First-principles data

GeSi7 (I-42m, tetragonal)
functional: Tersoff (force field)
conventional cell volume (16 atoms): 325.4 Å³

Na3YO3 (Pm-3m)
functional: PET-OMAD-S (machine-learned potential)
conventional cell volume (Z = 1): 99.71 Å³

cadmium monoxide (P63mc, hexagonal)
functional: PBEsol
conventional cell volume: 130.6 Å³
number of atoms in the cell: 8
volume per atom: 16.32 Å³

SrCa5O6 (C2/m)
functional: r2SCAN+rVV10
conventional cell volume: 341.1 Å³
number of formula units Z: 2

CoRh2Se6 (C2/m, monoclinic)
functional: r²SCAN
conventional cell volume (18 atoms): 332.7 Å³

RbCsGeTe3 (C2/m, monoclinic)
functional: r2SCAN+rVV10
conventional cell volume: 1022 Å³
number of formula units Z: 4

Ba2FeTaO6 (P4/mmm)
functional: PET-OMat-S (machine-learned potential)
conventional cell volume: 138.8 Å³
number of atoms in the cell: 10
volume per atom: 13.88 Å³

Zr8N2O (C2/m)
functional: r²SCAN
conventional cell volume: 386.0 Å³
number of formula units Z: 2

KLi3Cu4F12 (C2/m)
functional: r2SCAN+U
conventional cell volume: 440.0 Å³
number of formula units Z: 2
volume per atom: 11.00 Å³

AlGaSb2 (I-42d, tetragonal)
functional: r²SCAN
conventional cell volume: 467.4 Å³
number of formula units Z: 4

Ba2Pt6GaAs (R-3m)
functional: PET-OMat-S (machine-learned potential)
conventional cell volume (hexagonal axes, Z = 3): 675.4 Å³

HgIn4As4Se (R3m)
functional: GAM
conventional cell volume (hexagonal axes): 940.7 Å³
number of atoms in the cell: 30

rubidium azide (P4/mmm, tetragonal)
functional: PET-OMat-S (machine-learned potential)
conventional cell volume (Z = 1): 82.63 Å³

Mg2OS (I-42d)
functional: MACE-MPA-0 (machine-learned potential)
conventional cell volume: 272.4 Å³
number of formula units Z: 4
volume per atom: 17.03 Å³

PtNiAs2 (P-3m1, trigonal)
functional: r2SCAN-L
conventional cell volume: 64.89 Å³
number of atoms in the cell: 4
volume per atom: 16.22 Å³

Sn2Cu (I4/mcm, tetragonal)
functional: r²SCAN
conventional cell volume: 250.0 Å³
number of atoms in the cell: 12